Computed values

r²SCAN gives SrTaNbIr2 intermetallic (#119) a (ρλ)_max (worst transport axis) of 24.1 ×10⁻¹⁶ Ω m².
r2SCAN with HSE06 band edges gives V_Ca in Ba3Ca2Si2N6 (#15) (under the most favorable growth conditions for the defect) a defect formation energy at the valence band maximum (q = +4) of 2.67 eV, a defect formation energy at the valence band maximum (q = +2) of 3.27 eV, a defect formation energy at the valence band maximum (q = -1) of 4.50 eV and a defect formation energy at the valence band maximum (q = -2) of 5.44 eV.
r2SCAN with HSE06 band edges predicts that Cr_Sn in AgSnO(PO4) (#15) (remark: further charges may be stable) has a zero-phonon line for electron capture in charge state 0 of 1.66 eV, a Franck–Condon shift for electron capture at charge 0 of 0.73 eV, a ⟨ħω⟩ (e⁻ capture, initial q = 0) of 91 meV, a HR factor S, lower limit (e⁻ capture, charge state 0) of 8.1, a classical electron capture barrier for charge state 0 of 0.29 eV and a peak photon energy emitted if electron capture by the 0 charge state is radiative of 0.93 eV.
r²SCAN predicts that Sc3Co8Cu intermetallic (#160) has a computed band gap Eg of 0.00 eV.
r²SCAN predicts that Na2GeOsO6 (#1) has a magnitude of ms(Os) with SOC of 0.75 μ_B.
r²SCAN gives HoCd3 (Cmcm) a resistivity ρ at 300 K of 18.0 μΩ-cm.
r²SCAN gives V2Ga5 intermetallic (#127) a magnetization M of 0.00 μB per atom.
LDA predicts that Sn2MnSe3S3 (#8) ((001) plane strained biaxially by +1.5%) (remark: doubtful: the gap is so narrow that the bands may be crossed or inverted) has a computed band gap Eg of 0.04 eV.
r²SCAN gives PtPdGeSi (#6) (under uniaxial strain of +1% in the [001] direction) a cell volume per atom of 15.7 Å³/atom.
GGA-PBEsol gives As_Pt in A15 Mo3Pt (25% As substitution) a DOS within ~0.4 eV of EF of 0.786 states/eV per atom.
r2SCAN with HSE06's shift predicts that amorphous Ge22Sb20Te33Se25 (remark: a learned potential made the glass; this method failed a lab check: Tauc gap, between like materials) has a computed optical band gap (Tauc) of 0.897 eV.
OFR2 predicts that rutile VO2 (P42/mnm) has a magnetization M of 0.33 μB per atom.
HSE predicts that Nb3CTe3 (P21/m) has a computed band gap Eg of 0.00 eV.
r²SCAN gives NbPtAl intermetallic (#74) a magnetization M of 0.00 μB per atom.
HSE gives the zinc titanium oxide Zn2TiO4 (#12) a computed minimum vertical gap between the valence and conduction bands of 4.06 eV and a computed band gap including spin-orbit coupling of 3.97 eV. In experiments on Zn2TiO4 (cubic inverse spinel, Fd-3m), the optical gap is 3.56 eV (direct Tauc plot, phase assigned within multiphase powder, diffuse reflectance Tauc plot).
r2SCAN+SOC predicts that Zn substituting for Al (site 2 of 2) in Hf4Nb2Al3C3 (C2/c) (1 in 6) has a DOS within ~0.4 eV of EF of 0.346 states/eV per atom.
r²SCAN gives La8Ge5S (#82) a plasma energy ħω_p of 1.55 eV, a root mean square (RMS) electron velocity on the Fermi surface of 2.00 ×10⁵ m/s, an electrical resistivity times electron MFP of 44.9 ×10⁻¹⁶ Ω m², an ωp,min of 1.47 eV, a largest intraband plasma frequency of 1.59 eV and a best-axis ρλ of 43.8 ×10⁻¹⁶ Ω m².
r2SCAN+SOC predicts that Pd4SnBi intermetallic (#216) (same cell size and shape as Ag4SnBi) has a DOS within ~0.2 eV of EF of 0.985 states/eV per atom.
r2SCAN+rVV10 predicts that ZrGe2F8 (#12) has an exfoliation energy normalised by in-plane area of 14.3 meV/Å², an E_exf of 44 meV atom⁻¹, a monolayer IP of 7.30 eV and an electron affinity of an isolated layer of 2.31 eV.
r2SCAN+rVV10 predicts that Hf2(PO4)2(SeO4) (Pc) has a bulk modulus of 45 GPa.
r²SCAN predicts that the titanium indium nitride Ti4InN3 (#194) has a length of lattice vector a of 3.025 Å, a c-axis length of 23.93 Å, a calculated density of 6.098 g/cc and an average nearest-neighbor distance of 2.208 Å.
r²SCAN gives the niobium copper silicide Nb4CuSi (#124) a density of states at the Fermi level of 0.85 per eV per atom.
r2SCAN+U gives V2O3F (#5) a m*h,∥c of 4.9 m0, an effective mass of holes normal to the (100) plane of 11 m0 and a m*h,b of 25 m0.
r2SCAN+rVV10 predicts that the actinium scandium telluride AcSc15Te16 (#164) has a formation enthalpy of -1.34 eV atom⁻¹.